We ran DFT (r2SCAN) on Zn2Pt2K (space group P-3m1) and found that its cell volume V (Z = 1) is 115.1 Å³.
We ran optB86b-vdW on CdYCsSe3 (space group Cmcm) and found that its cell volume V is 744.2 Å³ and its number of atoms in the cell is 24.
When Sn2Cd2As3P (space group C2) is calculated with r2SCAN+rVV10, the cell volume V (16 atoms) is 435.7 Å³.
We ran PBE+U on MgEu2B2O6 (space group R-3m) and found that its cell volume V (hexagonal axes, 33 atoms) is 386.1 Å³.